Computed values

MnCrO4 (manganese chromate) [No. 63] (300 K) was studied in r2SCAN+U, where its κph equals 6.5 W/(m·K), its isotope-pure lattice thermal conductivity (LTC) equals 6.5 W/(m·K), its κL at 100 nm grain size equals 4.7 W/(m·K), its lattice contribution to the thermal diffusivity equals 2.7 mm²/s, its isochoric heat capacity per unit volume equals 2.42 MJ/(m³ K) and its heat-capacity-weighted anharmonic phonon linewidth as a percentage of frequency equals 2.1.

Bi2Mn2Ba2O [No. 194] (600 K) was studied in r2SCAN+rVV10, where its κph equals 1.6 W/(m·K), its isotope-pure lattice thermal conductivity (LTC) equals 1.7 W/(m·K), its κL at 100 nm grain size equals 1.3 W/(m·K), its lattice contribution to the thermal diffusivity equals 1.1 mm²/s, its isochoric heat capacity per unit volume equals 1.44 MJ/(m³ K) and its heat-capacity-weighted anharmonic phonon linewidth as a percentage of frequency equals 3.3.